Calculated properties

magnesium chloride (MgCl2) [P-3m1, trigonal]; DFT (PBE); ρ 1.99 g/cm^3; E_coh per atom 3.36 eV/atom; vs observed: MgCl2 (R-3m): density = 2.3 g/cm³ (298 K), cohesive energy = 1032.4 kJ/mol (enthalpy of atomisation at 298 K)
ScSbF6 [R-3, rhombohedral]; r2SCAN meta-GGA; calculated energy gap 4.62 eV